First-principles data

## BeZnI4 (I222)
TASK results
mean electron effective mass: 0.95 m_e

## Zr2TiCo3Cu6 (Fmmm), -0.8% biaxial strain in the (001) plane
GAM results
density of states within about 0.4 eV of the Fermi level: 0.389 states/eV per atom

## LaBi3O6 (P2/c)
r2SCAN+rVV10 results
density: 7.89 g/cm³
energy above competing phases: 46 meV/atom
cohesive energy: 4.83 eV/atom

## C7H6ClN5 (P21/c)
r2SCAN+rVV10 results
energy above hull: 329 meV/atom
cohesive energy: 4.87 eV/atom
density: 1.60 g/cm³